Calculated properties

| Formula | Symmetry | Theory | Hole eff. mass (c direction) [mₑ] | Effective hole mass parallel to a [mₑ] | b-axis hole effective mass [mₑ] |
|---|---|---|---|---|---|
| beryllium hydroxide | P2₁2₁2₁ | DFT (r2SCAN) | 2.7 | 4.6 | 5.2 |